Simulation summary

r2SCAN + SOC run on Ag2CdSiSeS3 (Cm) (remark: The undoped crystal's own electrons and holes change the coefficient by 10 μV/K or more up to 10¹⁸ per cm³ at 900 K, and the second set's often at heavier doping and lower temperature too. Those values hang on the gap, and on giving electrons and holes the same relaxation time. r2SCAN usually makes a gap too narrow. HSE06 gives these bands a gap of 1.85 eV) finished: intrinsic S at 900 K = -487 μV/K
HSE06 + SOC run on α-WO₃ (P4/nmm, no. 129) finished: intrinsic S at 900 K = -684 μV/K
r2SCAN + SOC run on ordered AlSb₀.₇₅As₀.₂₅ (P-43m, no. 215) (remark: The undoped crystal's own electrons and holes change the coefficient by 10 μV/K or more up to 10¹⁸ per cm³ at 900 K, and the second set's often at heavier doping and lower temperature too. Those values hang on the gap, and on giving electrons and holes the same relaxation time. r2SCAN usually makes a gap too narrow. HSE06 gives these bands a gap of 1.23 eV) finished: intrinsic S at 600 K = -287 μV/K, intrinsic S at 900 K = -182 μV/K
r2SCAN + SOC run on Cu3TaTe3Se (R3m) (remark: The undoped crystal's own electrons and holes change the coefficient by 10 μV/K or more up to 10¹⁸ per cm³ at 900 K, and the second set's often at heavier doping and lower temperature too. Those values hang on the gap, and on giving electrons and holes the same relaxation time. r2SCAN usually makes a gap too narrow. HSE06 gives these bands a gap of 1.60 eV) finished: intrinsic S at 600 K = 397 μV/K, intrinsic S at 900 K = 262 μV/K
HSE06 + SOC run on ordered Zr₀.₇₅Ti₀.₂₅S₂ (R-3m, no. 166) finished: Sa (undoped, 900 K) = -169 μV/K, Sc (undoped, 900 K) = 386 μV/K
r2SCAN + SOC run on BaYAgSe₃ (Cmcm, no. 63) finished: Sa (undoped, 900 K) = -294 μV/K, thermopower S (undoped, b direction, 900 K) = -146 μV/K, Sc (undoped, 900 K) = 219 μV/K
HSE06 + SOC run on LaP5 (P21/m) finished: Seebeck coefficient along the maximum-conductivity direction at zero doping and T = 300 K = -77 μV/K, Seebeck coefficient along the maximum-conductivity direction at zero doping and T = 600 K = -106 μV/K, Seebeck coefficient along the maximum-conductivity direction at zero doping and T = 900 K = -97 μV/K, zero-doping Seebeck coefficient at room temperature in the second most conductive principal direction = 478 μV/K, zero-doping Seebeck coefficient at 600 K in the second most conductive principal direction = 203 μV/K, zero-doping Seebeck coefficient at 900 K in the second most conductive principal direction = 112 μV/K
r2SCAN + SOC run on AlPSe₄ (P-42c, no. 112) finished: intrinsic S at 900 K = -422 μV/K